First-principles data

[DFT-r2SCAN] Rh2PtGa2 (P-3m1): distance to the convex hull = 83 meV/atom, energy of cohesion = 4.99 eV atom⁻¹, D(EF) = 0.42 per eV per atom, bare electronic specific heat coefficient γ = 5.00 mJ/(mol K²), mass density = 11.77 g/cm³, E_form (SOC) = -0.522 eV atom⁻¹
[DFT-r2SCAN] Sr3Pt8Bi (R3m): distance to the convex hull = 40 meV/atom, energy of cohesion = 5.17 eV atom⁻¹, D(EF) = 0.53 per eV per atom, bare electronic specific heat coefficient γ = 15.0 mJ/(mol K²), mass density = 14.2 g/cm³, E_form (SOC) = -0.693 eV atom⁻¹